DFT results

Q: What does DFT-r2SCAN give for LiO8 (space group Cm)?
A: The cell volume V is 185.6 Å³ and the number of formula units Z is 2.

Task: estimate the DFT-r2SCAN result for tetragonal ordered In0.6Al0.4P (space group #119).
Answer: unit cell volume 470.7 Å³, number of atoms in the cell 20 and volume per atom 23.53 Å³

Task: estimate the PET-OMAD-S (machine-learned potential) result for hexagonal Ta4GaAlC2 (space group #187).
Answer: unit-cell volume 112.6 Å³, number of atoms in the cell 8 and volume per atom 14.08 Å³

Q: What does HSEsol give for BaZnOS (space group Cmcm)?
A: The unit cell volume is 301.9 Å³ and the number of atoms in the cell is 16.

Q: What does DFT-r2SCAN give for Cs2PF6 (space group Fm-3m)?
A: The unit cell volume is 720.2 Å³ and the number of formula units Z is 4.

Q: What does HISS give for tetragonal BSb (space group #136)?
A: The unit cell volume (Z = 4) is 148.5 Å³ and the volume per atom is 18.56 Å³.

Q: What does rVV10 give for rhombohedral Cu2TeF6 (space group #148)?
A: The unit cell volume (hexagonal axes) is 348.4 Å³ and the number of formula units Z is 3.

Task: estimate the DFT-PBEsol result for LaHfPt2Ge2 (space group P-3m1).
Answer: volume of the unit cell 117.0 Å³ and number of atoms in the cell 6

Task: estimate the r2SCAN+rVV10 result for Mg3Zn12AlOF31 (space group Cm).
Answer: unit-cell volume 1070 Å³ and number of atoms in the cell 96

Q: What does DFT-r2SCAN give for Ir6Ga2B (space group Fm-3m)?
A: The cell volume (36 atoms) is 492.5 Å³.

Q: What does EAM (force field) give for monoclinic CoCuNi2 (space group #10)?
A: The cell volume V is 89.38 Å³ and the number of atoms in the cell is 8.

Task: estimate the DFT-PBE result for hexagonal FeSe (space group P63/mmc).
Answer: unit cell volume 64.17 Å³, number of atoms in the cell 4 and volume per atom 16.04 Å³